| compound | space group | functional | result |
|---|---|---|---|
| AcNa$_{3}$Pm$_{2}$S$_{6}$ | No. 12 | r2SCAN+rVV10 | cell volume 594.7 Å³; number of formula units Z 2 |
| Au$_{3}$Sr | No. 166 | PET-OMAD-S (machine-learned potential) | cell volume (hexagonal axes, Z = 3) 280.0 Å³ |
| La$_{5}$SiTe$_{4}$ | No. 87 | r2SCAN+rVV10 | cell volume (20 atoms) 663.6 Å³; volume per atom 33.18 Å³ |
| Mn$_{3}$Ta$_{5}$ | No. 123 | vdW-DF3-opt1 | cell volume 119.4 Å³; number of formula units Z 1 |
| lithium astatide | No. 225 | r2SCAN+rVV10 | cell volume (Z = 4) 234.8 Å³ |
| AgCdTiZn | No. 99 | PET-OMAD-S (machine-learned potential) | cell volume (Z = 1) 65.82 Å³ |
| GeN$_{2}$OTi | No. 9 | r2SCAN meta-GGA | cell volume 307.4 Å³; number of formula units Z 4; volume per atom 15.37 Å³ |
| AsKV | No. 129 | r2SCAN meta-GGA | cell volume 179.4 Å³; number of formula units Z 2 |
| Cd$_{3}$S$_{2}$Se$_{2}$Zn | No. 160 | PET-OMat-S (machine-learned potential) | cell volume (hexagonal axes, 24 atoms) 634.0 Å³ |
| YNbO4 | P21 | MACE-MPA-0 (machine-learned potential) | cell volume (12 atoms) 150.4 Å³ |
| Ni4Cd3Al | I4/mmm | DFT-LDA | cell volume (16 atoms) 214.8 Å³ |
| MgHg2S2Se | P3m1 | SevenNet-0 (machine-learned potential) | cell volume 324.0 Å³; number of formula units Z 2 |